Calculated properties

Compound; Space group; Functional; Remark; Formation energy referenced to the R3m phases of Sn2Ge2SeTe3 and Sn2Pb2SeTe3 [meV per atom]
Sn4PbGe3Se2Te6; Pm; DFT-HSE06; doubtful: it includes the strain energy of another functional's geometry; -0.797